Calculated properties

[r²SCAN shifted to the HSE06 gap] silver titanium vanadium sulfide Ag₂TiV₂S₆ (C2/m): computed onset above band gap = 0.09 eV, onset of direct absorption at 10 per μm = 0.86 eV, direct absorption at 589 nm = 21 per μm, efficiency of an ideal solar cell 0.5 μm thick by direct absorption = 18.3 %
[r²SCAN shifted to the HSE06 gap] calcium gallium iridium oxide Ca₂GaIrO₆ (P2₁/c): computed onset above band gap = 0.08 eV, onset of direct absorption at 10 per μm = 1.62 eV, direct absorption at 589 nm = 28 per μm, efficiency of an ideal solar cell 0.5 μm thick by direct absorption = 28.0 %
[r²SCAN+rVV10 shifted to the HSE06 gap] cesium nickel chromium selenide Cs₂NiCrSe₄ (C2/c): computed onset above band gap = 0.01 eV, onset of direct absorption at 10 per μm = 2.09 eV, efficiency of an ideal solar cell 0.5 μm thick by direct absorption = 31.9 %
[r²SCAN+rVV10 shifted to the HSE06 gap] Sn₂GeSe₃ (P3m1): computed onset above band gap = 0.02 eV, onset of direct absorption at 10 per μm = 0.82 eV, direct absorption at 589 nm = 74 per μm, efficiency of an ideal solar cell 0.5 μm thick by direct absorption = 6.0 %
[r²SCAN shifted to the HSE06 gap + spin-orbit coupling] strontium silver bismuth telluride SrAgBiTe₃ (P2₁/m): computed onset above band gap = 0.35 eV, onset of direct absorption at 10 per μm = 1.42 eV, direct absorption at 589 nm = 32 per μm, efficiency of an ideal solar cell 0.5 μm thick by direct absorption = 15.6 %
[r²SCAN shifted to the HSE06 gap] Mg2ScUN4 (P2/m): computed onset above band gap = 0.16 eV, onset of direct absorption at 10 per μm = 3.15 eV, direct absorption at 589 nm = 0.00 per μm, efficiency of an ideal solar cell 0.5 μm thick by direct absorption = 6.7 %
[r²SCAN+U shifted to the HSE06 gap] CaLa₂Cr₂Ti₂O₁₂ (C2): computed onset above band gap = 0.10 eV, onset of direct absorption at 10 per μm = 2.82 eV, direct absorption at 589 nm = 2.9 per μm, efficiency of an ideal solar cell 0.5 μm thick by direct absorption = 24.1 %
[r²SCAN shifted to the HSE06 gap + spin-orbit coupling] cesium lead mercury telluride Cs₂PbHg₂Te₄ (C2/m): computed onset above band gap = 0.21 eV, onset of direct absorption at 10 per μm = 2.14 eV, direct absorption at 589 nm = 9.2 per μm, efficiency of an ideal solar cell 0.5 μm thick by direct absorption = 25.6 %